Computed values

* Ge<sub>0.22</sub>Sb<sub>0.13</sub>Te<sub>0.65</sub> glass: r2SCAN with HSE06's shift (remark: a learned potential made the glass) refractive index at a wavelength of 1550 nm 4.961